First-principles data

Task: estimate the DFT (PBEsol) result for AlBN2 (Cm).
Answer: unit cell volume (16 atoms) 129.6 Å³

Task: estimate the DFT (PBEsol) result for cubic Li6AsO5Cl (F-43m, cubic).
Answer: unit cell volume (52 atoms) 590.5 Å³